Simulation summary

formula & symmetry & system & functional & remark & result \\
\hline
tetragonal AlMo2Si3 & P4mm & - & r2SCAN meta-GGA & - & CIELAB lightness L* 71; CIE 1976 a* coordinate 0.00; CIE 1976 b* coordinate -5; metric chroma C*ab 5 \\
cubic HfO2(110) covered by cubic Al(100), coincidence cell 4 & - & - & r2SCAN+rVV10 & this method failed a lab check: work of separation & work of separation per unit area 1.23 J m-2 \\
tetragonal Ge4Ir4LaSr & P4/mmm & - & r2SCAN meta-GGA & - & shear elastic modulus 79.7 GPa; modulus of elasticity 197 GPa; Poisson's coefficient ν 0.23; D_calc 11.3 g/cm^3; bulk modulus of elasticity 118 GPa; elastic anisotropy (universal index) 0.30 \\
monoclinic Pd3Pt4Zr2 & C2/m & - & r2SCAN meta-GGA & - & cell volume per atom 16 Å³ per atom \\
monoclinic O3PbTi & C2/c & P at the O position (site 2 of 3), 1 in every 24 substituted & DFT (PBEsol) & - & mean dopant–nearest-neighbour distance 2.421 Å; volume change per atom -0.708 % \\
beta-B4CuO7(010) slab & - & O-terminated, with 2 B (out of B2O4), Cu, 4 O (out of B2O4) and 2 O beneath & r2SCAN meta-GGA & - & site-projected magnetic moment of the outermost Cu atoms 0.69 μB \\
delafossite AgGaO2 & R-3m & - & r2SCAN meta-GGA & - & 1D u_rms(Ag) at 0 K 0.039 Å; 1D u_rms(Ga) at 0 K 0.036 Å; 1D u_rms(O) at 0 K 0.051 Å \\
tetragonal BeLi2S4Si & I-4 & at a temperature of 300 K & r2SCAN meta-GGA & - & median mean free path Λ of thermal energy carriers 81 nm; median vg (heat carriers) 3.5 km s⁻¹; median τph (heat carriers) 21 ps \\
monoclinic Cl8Li2Mg3 & C2/m & - & r2SCAN meta-GGA & - & bulk modulus B0 28 GPa \\
tetragonal Pt2TaV & P4/mmm & - & HISS & - & calculated energy gap 0.0 eV \\
P213 RuGe(100) on P21/c Ag2SiS3(001) & - & - & r2SCAN+rVV10 with HSE06 band edges & - & valence band offset ΔEv (positive if lower in Ag2SiS3) 1.06 eV; conduction band offset ΔEc (positive if lower in Ag2SiS3) -0.897 eV \\
Cr4ZnGaN2 & P-6m2 & - & r2SCAN meta-GGA & - & d ln M/d ln V 0.98; bulk modulus of elasticity 140 GPa \\
ThAs2 & P4/nmm & (001) surface, ending in As over Th & r2SCAN meta-GGA & - & E_vac − EF 5.2 eV \\
MgB4 & Pnma & - & r2SCAN meta-GGA & - & calculated energy gap 0.4 eV \\
cubic Zn22Zr & Fd-3m & - & r2SCAN meta-GGA & - & interband contribution to ε2 at 3 eV 21; interband contribution to ε2 at 5 eV 3.5 \\
tetragonal FeMnP2Zr & I-4m2 & - & r2SCAN meta-GGA & - & density of electronic states at εF 0.53 per eV per atom \\